First-principles data

[DFT (LDA)] BaSn₃Pd in I4mm, #107: near-Fermi-level density of states (DOS, window half-width ≈ 0.2 eV) = 0.355 states/eV per atom
[r2SCAN+rVV10] C5H7N3O2S in P21/c: formation energy per atom = -0.3 eV atom⁻¹
[r2SCAN and HSE06] Gd3GaO6 in Cmc21: maximum squared thickness-shear coupling factor = 1.3 %, maximum clamped-film piezoelectric constant e31,f = 0.35 C m⁻², maximum thin-film energy harvesting figure of merit = 0.9 GPa
[DFT-r2SCAN] MgTi₅Mn₄ in P4/mmm, #123: mean-field transition temperature TMF = 1050 K, Curie–Weiss temperature = 1030 K
[r2SCAN with HSE06 band edges] Mg₂HgZnS₄ in I4̄2m, #121, Zn-site vacancy (remark: further charges may be stable): number of unpaired electrons in the +2 charge state = 0.00, number of unpaired electrons in the 0 charge state = 0.00, number of unpaired electrons in the -1 charge state = 1, number of unpaired electrons in the -2 charge state = 0.00
[r2SCAN+U] Bi₂NiMnO₆ in C2/c, #15: number of 6s electrons per bismuth atom in filled states = 1.8, occupied Bi 6s band center relative to the valence band maximum = -8.42 eV, number of 6p electrons per bismuth atom in filled states = 1.3, occupied Bi 6p band center relative to the valence band maximum = -3.82 eV, number of 3d electrons per nickel atom in filled states = 8.2, occupied Ni 3d band center relative to the valence band maximum = -3.15 eV
[r2SCAN+rVV10] BaLuAgTeS₂ in P2₁/m, #11: average Ag Bader charge = 0.07 e, average Ba Bader charge = 1.45 e, average Lu Bader charge = 1.95 e, average Te Bader charge = -0.80 e, average S Bader charge = -1.34 e
[r2SCAN+rVV10] CsTlSiTe3 in C2/m: Vzz(Si) = 1.81 ×10²¹ V/m², ηQ(Si) = 0.88